compound	space group	system	theory	WF [eV]	measured
Zn3RuSc2	R-3m	(01-12)-oriented surface	DFT-r2SCAN	3.7	-
CaCu5-type Co5Y	-	(11-21)-oriented surface	DFT-r2SCAN	4.0	-
bcc Ba	-	(1 0 0)-oriented surface, outermost layer a half layer of Ba, subsurface Ba	DFT-r2SCAN	2.3	Ba (Im-3m): work function = 2.48 eV (polycrystal, photoelectric)
ErMn2Si2	I4/mmm	(105) surface	DFT-r2SCAN	3.7	-
Y4CdS2	Cmcm	(130) surface	DFT-PBEsol	3.3	-
CuCa3N2O	P4/mmm	(1 1 0)-oriented surface, 7.4 Å thick	r2SCAN+rVV10	3.4	-
Pt2Ir5Mo	R-3m	(0001)-oriented surface	DFT-r2SCAN	5.6	-
Al3Au3La	-	thin film exposing the (100) face, about 9 Å thick, orientation given in the ordered crystal's axes, with thallium in place of the outermost aluminum	DFT-PBEsol	4.1	-
Ga2Au2ZrSc	P-6m2	(0001)-oriented surface, outermost layer a half layer of Sc, subsurface Au	DFT-r2SCAN	2.7	-
V5MnO12	C2	(1 0 0)-oriented surface, outermost layer 2 O, subsurface MnV	DFT-r2SCAN	5.2	-
AgPd2Ti2	P4/mbm	(1 0 0)-oriented surface, 3.7 Å thick	DFT-HSE06	4.0	-
Ca2ZnSi3	Fmmm	(111) surface, ending in ZnSi over 2 Ca	DFT-r2SCAN	3.7	-
Sc6Se2S	P21/c	(0 1 0)-oriented surface, outermost layer a half layer of Sc, subsurface S	DFT-r2SCAN	3.3	-
Zn4Ni3Li2	P-3m1	(10-13)-oriented surface, nonmagnetic calculation	DFT-r2SCAN	4.2	-
Ho2NiSn6	Cmmm	(001) surface, ending in Ho2Sn2 over NiSn4	DFT-r2SCAN	3.6	-
stannite SnHgCu2Te4	-	(1 1 2)-oriented surface, outermost layer Cu2HgSn, subsurface 2 Te	r2SCAN+rVV10	4.4	-
InZnScMg	F-43m	(1 1 0)-oriented surface, 12.0 Å thick	DFT-PBEsol	4.2	-
SnHgCuAgTe4	I-4	(0 0 1)-oriented surface, outermost layer a half layer of Te, subsurface HgSn	r2SCAN+rVV10	4.7	-
TaZr3N4	R-3m	(01-15)-oriented surface	DFT-r2SCAN	2.8	-
Co7W	P-6m2	(0001)-oriented surface, outermost layer 4 Co, subsurface WCo3	DFT-r2SCAN	4.9	-
TiPd2O6	P42/mnm	(1 1 0)-oriented surface	DFT-r2SCAN	7.3	-
Au2Pd8Te	C2/m	(1 0 0)-oriented surface, 6.9 Å thick	r2SCAN+SOC	5.0	-
Co12YB6	R-3m	(10-11)-oriented surface, outermost layer 2 Co, subsurface Co	DFT-r2SCAN	4.2	-
CsCl-type BeCo	-	(1 1 0)-oriented surface	DFT-r2SCAN	4.9	-
Al4Ru3Li	Pmmm	(0 1 1)-oriented surface	DFT-r2SCAN	3.0	-
GaIr5Mg2B2	P4/mbm	(1 0 0)-oriented surface, outermost layer Mg, subsurface Ir	DFT-r2SCAN	4.6	-
Ir3Fe	Pm-3m	(1 1 0)-oriented surface, outermost layer 2 Ir, subsurface FeIr	DFT-r2SCAN	4.8	-
Ca3MgNi2	C2/m	(20-1) surface, ending in half a plane of Ca over CaNi	r2SCAN+rVV10	2.6	-
SnPd2Ti2	R-3m	(10-11)-oriented surface, 3.7 Å thick	DFT-r2SCAN	3.8	-
Pt3AsTe2	Cmcm	(1 0 0)-oriented surface	DFT-r2SCAN	4.6	-
MnMo5	P4/mmm	(1 0 3)-oriented surface	DFT-r2SCAN	4.6	-
SnZnY2	P21/m	(1 0 0)-oriented surface, 11.2 Å thick	DFT (LDA)	4.0	-